In the lab, HfO2 (monoclinic, P21/c) shows a cohesive energy of 7.81 eV per atom (atomization enthalpy at 298 K, thermochemical cycle) and a formation enthalpy of -1144.7 kJ/mol (298 K). In the lab, HfO2 (phase not stated) shows a density of 10.108 g/cm³ (X-ray diffraction). At the r²SCAN level, hafnia (HfO2) (P2_12_12) shows a hull distance of 81 meV per atom, a cohesive energy (E_coh) of 7.74 eV/atom, a calculated density of 10.72 g/cm^3 and a DFT+SOC formation energy of -3.716 eV/atom.

At the r2SCAN+rVV10 level, Cs3Cu3Ta2S8 (C2) shows a hull distance of 6 meV per atom, a cohesive energy (E_coh) of 4.67 eV/atom, a calculated density of 4.65 g/cm^3 and a DFT+SOC formation energy of -1.168 eV/atom.

At the r²SCAN level, RbPbIO6 (P6322) shows a hull distance of 33 meV per atom, a cohesive energy (E_coh) of 3.28 eV/atom, a calculated density of 5.29 g/cm^3 and a DFT+SOC formation energy of -0.812 eV/atom.

According to r2SCAN+rVV10, BaAl2Te4 (Cccm) has a hull distance of 0.0 meV per atom, a cohesive energy (E_coh) of 3.88 eV/atom, a calculated density of 4.72 g/cm^3 and a DFT+SOC formation energy of -1.051 eV/atom.

Experimentally, BaCu2SiSe4 (trigonal) has a density of 5.281 g/cm³ (single crystal, calculated from X-ray cell). At the r2SCAN+rVV10 level, BaCu2SiSe4 (I222) shows a hull distance of 52 meV per atom, a cohesive energy (E_coh) of 4.14 eV/atom and a calculated density of 5.09 g/cm^3.

At the r2SCAN+rVV10 level, ZrTe2Br5 (C2/m) shows a hull distance of 3 meV per atom, a cohesive energy (E_coh) of 3.35 eV/atom, a calculated density of 4.54 g/cm^3 and a DFT+SOC formation energy of -1.054 eV/atom.

According to r2SCAN+rVV10, NH4HPO3F (P-1) has a hull distance of 0.0 meV per atom, a cohesive energy (E_coh) of 4.12 eV/atom and a calculated density of 2.05 g/cm^3.

At the r2SCAN+rVV10 level, Tl2NbCl6 (I4/mmm) shows a hull distance of 0.0 meV per atom, a cohesive energy (E_coh) of 3.64 eV/atom, a calculated density of 4.99 g/cm^3 and a DFT+SOC formation energy of -1.443 eV/atom.

According to r²SCAN, AgVF6 (C2/m) has a hull distance of 9 meV per atom, a cohesive energy (E_coh) of 4.15 eV/atom and a calculated density of 3.93 g/cm^3.

According to r2SCAN+rVV10, CaYInBr6 (P-31c) has a hull distance of 23 meV per atom, a cohesive energy (E_coh) of 3.87 eV/atom and a calculated density of 3.78 g/cm^3.

At the r2SCAN+rVV10 level, IrSF (P3m1) shows a hull distance of 23 meV per atom, a cohesive energy (E_coh) of 4.83 eV/atom, a calculated density of 8.85 g/cm^3 and a DFT+SOC formation energy of -0.965 eV/atom.

Measurements on Ca6Si3O11(OH)2 (P-1) find a density of 2.94 g/cm³ (dellaite, calculated from X-ray cell, synthetic). According to r²SCAN, dellaite (Ca6Si3O11(OH)2) has a hull distance of 0.0 meV per atom, a cohesive energy (E_coh) of 5.89 eV/atom and a calculated density of 2.99 g/cm^3.

At the r2SCAN+rVV10 level, C12H9ClN4OS (P-1) shows a hull distance of 260 meV per atom, a cohesive energy (E_coh) of 5.08 eV/atom and a calculated density of 1.65 g/cm^3.

At the r2SCAN+U+rVV10 level, CdCo2Br6 (C2/m) shows a hull distance of 74 meV per atom and a calculated density of 4.46 g/cm^3.

According to r2SCAN+rVV10, Ba2(CN2)BrCl (Cm) has a hull distance of 11 meV per atom, a cohesive energy (E_coh) of 5.28 eV/atom and a calculated density of 4.02 g/cm^3.

According to r2SCAN+rVV10, C9H7Br2NO2 (Cc) has a hull distance of 347 meV per atom, a cohesive energy (E_coh) of 4.84 eV/atom and a calculated density of 2.23 g/cm^3.

At the r2SCAN+rVV10 level, K2Sc2SnS6 (C2/m) shows a hull distance of 7 meV per atom, a cohesive energy (E_coh) of 4.56 eV/atom, a calculated density of 2.94 g/cm^3 and a DFT+SOC formation energy of -1.633 eV/atom.

As measured, B2H6 (phase not stated) has a density of 0.577 g/cm³ (90 K). According to r2SCAN+rVV10, diborane(6) (B2H6) (P2_1/c) has a hull distance of 14 meV per atom, a cohesive energy (E_coh) of 3.37 eV/atom and a calculated density of 0.66 g/cm^3.

At the r²SCAN level, CsClF4 (I4/mcm) shows a hull distance of 15 meV per atom, a cohesive energy (E_coh) of 2.46 eV/atom and a calculated density of 3.14 g/cm^3.

At the r2SCAN+rVV10 level, C14H24Cu2O18 (P-1) shows a hull distance of 106 meV per atom, a cohesive energy (E_coh) of 4.63 eV/atom and a calculated density of 1.97 g/cm^3.

At the r2SCAN+U level, FeTi3Sn2(PO4)6 (P1) shows a hull distance of 5 meV per atom, a calculated density of 3.54 g/cm^3 and a DFT+SOC formation energy of -2.576 eV/atom.

As measured, Ba3GaAs3 (orthorhombic) has a density of 5.17 g/cm³ (200 K, calculated from X-ray cell). According to r2SCAN+rVV10, Ba3GaAs3 (Pnma) has a hull distance of 42 meV per atom, a cohesive energy (E_coh) of 3.90 eV/atom and a calculated density of 5.26 g/cm^3.

At the r2SCAN+rVV10 level, C32H32N6O2 (P-1) shows a hull distance of 197 meV per atom, a cohesive energy (E_coh) of 5.00 eV/atom and a calculated density of 1.34 g/cm^3.

At the r2SCAN+rVV10 level, MgScGaCl6 (P-31c) shows a hull distance of 49 meV per atom, a cohesive energy (E_coh) of 3.90 eV/atom and a calculated density of 2.54 g/cm^3.

At the r2SCAN+rVV10 level, CsOsHCl6 (P-1) shows a hull distance of 38 meV per atom, a cohesive energy (E_coh) of 3.25 eV/atom, a calculated density of 4.02 g/cm^3 and a DFT+SOC formation energy of -1.078 eV/atom.

Measurements on P (P4 (white), I-43m) find a cohesive energy of 314.64 kJ/mol (enthalpy of atomisation). Measurements on P (molecular P4) find a density of 1.82 g/cm³. At the r2SCAN+rVV10 level, phosphorus (P) (Amm2) shows a hull distance of 61 meV per atom, a cohesive energy (E_coh) of 3.49 eV/atom and a calculated density of 2.40 g/cm^3.

At the r2SCAN+rVV10 level, CsLiHgS2 (Cmme) shows a hull distance of 0.0 meV per atom, a cohesive energy (E_coh) of 2.93 eV/atom, a calculated density of 4.99 g/cm^3 and a DFT+SOC formation energy of -1.081 eV/atom.

At the r²SCAN level, Ti2ON2 (P1) shows a hull distance of 63 meV per atom, a cohesive energy (E_coh) of 6.49 eV/atom and a calculated density of 4.43 g/cm^3.

According to r²SCAN, CaNpO2(SeO3)2 (P-1) has a hull distance of 0.0 meV per atom, a cohesive energy (E_coh) of 4.93 eV/atom, a calculated density of 5.10 g/cm^3 and a DFT+SOC formation energy of -2.086 eV/atom.

According to r2SCAN+rVV10, C8H7N3O2 (P-1) has a hull distance of 267 meV per atom, a cohesive energy (E_coh) of 5.07 eV/atom and a calculated density of 1.58 g/cm^3.

At the r²SCAN level, K3LuGe2O7 (P6_3/mmc) shows a hull distance of 0.0 meV per atom, a cohesive energy (E_coh) of 4.99 eV/atom and a calculated density of 4.18 g/cm^3.

At the r2SCAN+rVV10 level, Cs2LiIrBr6 (P-3m1) shows a hull distance of 0.0 meV per atom, a cohesive energy (E_coh) of 3.34 eV/atom, a calculated density of 5.18 g/cm^3 and a DFT+SOC formation energy of -1.374 eV/atom.